DFT results

compound, symmetry, functional, result
SrZn5, "P6/mmm, no. 191", r2SCAN+rVV10+SOC, volume of the unit cell 107.2 Å³; number of atoms in the cell 6
Hf2MoS3Te3, "Cm, no. 8", vdW-DF, volume of the unit cell (Z = 2) 482.9 Å³
HgSn6As2, "Fd-3m, no. 227", DFT-r2SCAN, unit cell volume 4895 Å³; number of atoms in the cell 144
Na2ZnGe2S6, "Cc, no. 9", LAK, conventional cell volume 1044 Å³; number of formula units Z 4; volume per atom 23.72 Å³